DFT results

## Sr2SbBr in R-3m
AMSET without the carriers' screening of phonons (r2SCAN's bands fitted to HSE06's, with spin-orbit coupling) results
μ_p at 900 K from AMSET: 1 cm² V⁻¹ s⁻¹
maximum p-type power factor at 900 K from AMSET: 2.4 μW/(cm K²)
Seebeck coefficient calculated with AMSET at 900 K and a hole concentration of 10¹⁹ cm⁻³: 444 μV/K
dimensionless figure of merit at 900 K, optimized over hole concentration, for an assumed phonon thermal conductivity: 0.17
AMSET hole mobility along the second-best axis at 900 K: 2 cm² V⁻¹ s⁻¹
polar optical phonon scattering rate of holes in the pure crystal at 900 K: 769.3 per ps